Computed values

According to r2SCAN+D3(BJ), CdGa2SiO6 [P-3m1] has a unit cell volume of 111.5 Å³ and a number of formula units Z of 1.
According to r2SCAN, ZnZrGe2 [P4/nmm] has a volume of the conventional unit cell (8 atoms) of 137.7 Å³.
At the optB86b-vdW level, 2H-NbSe2 shows a unit-cell volume (6 atoms) of 129.1 Å³ and a volume per atom of 21.52 Å³.
According to PET-MAD-S 1.6 (machine-learned potential), Zn2PdNb [P4/mmm] has a unit-cell volume (Z = 1) of 59.78 Å³.